First-principles data

1. YRuGa (Pnma): DFT (r2SCAN) unit cell volume (12 atoms) 227.4 Å³, volume per atom 18.95 Å³
2. Na<sub>2</sub>BiPO<sub>6</sub> (R-3): DFT-PBE unit cell volume (hexagonal axes, Z = 3) 337.3 Å³
3. CdAlS2F (P4/mmm): revPBE unit cell volume 85.71 Å³, number of atoms in the cell 5
4. Mn6Ti8O25 (Pm-3m): r²SCAN+rVV10 unit cell volume 494.1 Å³, number of atoms in the cell 39
5. Ti3AsO2 (P-3m1): OFR2 unit cell volume 70.82 Å³, number of atoms in the cell 6, volume per atom 11.80 Å³
6. HfGeSi<sub>2</sub>O<sub>8</sub> (P2): SevenNet-l3i5 (machine-learned potential) unit cell volume 126.7 Å³, number of atoms in the cell 12, volume per atom 10.56 Å³
7. Ba<sub>2</sub>CdSeO<sub>6</sub> (Fm-3m): vdW-DF-cx unit cell volume 559.9 Å³, number of formula units Z 4
8. TbPdTl (P-62m): DFT (r2SCAN) unit cell volume 199.6 Å³, number of formula units Z 3
9. Cd<sub>3</sub>ZnSe<sub>4</sub> (R3m): AM05 unit cell volume (hexagonal axes) 649.7 Å³, number of atoms in the cell 24
10. Hg<sub>2</sub>SeS (P-4m2): Stillinger-Weber (force field) unit cell volume 106.3 Å³, number of formula units Z 1, volume per atom 26.58 Å³
11. Pt4SiPb3 (Pm): DFT-PBEsol unit cell volume (Z = 1) 160.2 Å³
12. Cu4ZnGa3 (R-3m): HSE03 unit cell volume (hexagonal axes, Z = 3) 326.3 Å³